{"formula": "SnZrSe4", "sg": "Imm2", "xc": "r2SCAN with spin–orbit coupling", "SOC-induced valence-band spin splitting [meV]": 59, "magnitude of the conduction-band spin splitting [meV]": 20}
{"formula": "CuClF10", "sg": "P21/c", "xc": "r2SCAN with spin–orbit coupling", "SOC-induced valence-band spin splitting [meV]": 0.00, "α (VB spin splitting) [eV Å]": 0.00, "magnitude of the conduction-band spin splitting [meV]": 0.00, "k-linear conduction-band spin-splitting coefficient [eV Å]": 0.00}
{"formula": "NaAsTeO5", "sg": "P-1", "xc": "r2SCAN with spin–orbit coupling", "SOC-induced valence-band spin splitting [meV]": 0.00, "α (VB spin splitting) [eV Å]": 0.00, "magnitude of the conduction-band spin splitting [meV]": 0.00, "k-linear conduction-band spin-splitting coefficient [eV Å]": 0.00}
{"formula": "C12H44Cl12In2N6O4", "sg": "P-1", "xc": "r2SCAN with spin–orbit coupling", "SOC-induced valence-band spin splitting [meV]": 0.00, "α (VB spin splitting) [eV Å]": 0.00, "magnitude of the conduction-band spin splitting [meV]": 0.00, "k-linear conduction-band spin-splitting coefficient [eV Å]": 0.00}
{"formula": "Ba2Mg3F10", "sg": "C2/m", "xc": "r2SCAN with spin–orbit coupling", "SOC-induced valence-band spin splitting [meV]": 0.00, "α (VB spin splitting) [eV Å]": 0.00, "magnitude of the conduction-band spin splitting [meV]": 0.00, "k-linear conduction-band spin-splitting coefficient [eV Å]": 0.00}
{"formula": "NaLiMoO4", "sg": "Cmcm", "xc": "r2SCAN with spin–orbit coupling", "SOC-induced valence-band spin splitting [meV]": 0.00, "α (VB spin splitting) [eV Å]": 0.00, "magnitude of the conduction-band spin splitting [meV]": 0.00, "k-linear conduction-band spin-splitting coefficient [eV Å]": 0.00}
{"formula": "Zn(NH3)2(NH2)Br", "sg": "P21/c", "xc": "r2SCAN with spin–orbit coupling", "SOC-induced valence-band spin splitting [meV]": 0.00, "α (VB spin splitting) [eV Å]": 0.00, "magnitude of the conduction-band spin splitting [meV]": 0.00, "k-linear conduction-band spin-splitting coefficient [eV Å]": 0.00}
{"formula": "YKP2O7", "sg": "Cmcm", "xc": "r2SCAN with spin–orbit coupling", "SOC-induced valence-band spin splitting [meV]": 0.00, "α (VB spin splitting) [eV Å]": 0.00, "magnitude of the conduction-band spin splitting [meV]": 0.00, "k-linear conduction-band spin-splitting coefficient [eV Å]": 0.00}